Simulation summary

formula	space group	functional	result
Sn7SSe5Te	R3m, No. 160	PET-OMAD-S (machine-learned potential)	unit cell volume (hexagonal axes, 42 atoms) 1113 Å³; volume per atom 26.51 Å³
Hf2Nb2C2PN	I4/mmm	r²SCAN	unit cell volume 207.5 Å³; number of formula units Z 2; volume per atom 12.97 Å³
MgCdSeS	Cm, No. 8	LDA	cell volume V 400.8 Å³; number of formula units Z 4; volume per atom 25.05 Å³
MoAs	P63/mmc	GGA-PBEsol	volume of the unit cell (4 atoms) 63.39 Å³